DFT results

r²SCAN predicts that TiCuIn (space group P6_3/mmc) has a cell volume of 99.18 Å³ and a number of formula units Z of 2.